Calculated properties

tetragonal Ga2ZnSiAs4 [I-42m] was studied in r2SCAN, where its cv at 298 K equals 0.342 J/(g K).